CrRb₂I₄ (space group I4/mmm, no. 139) / r2SCAN+U+rVV10 / states at Fermi level with spin-orbit coupling: 0.11 per eV per atom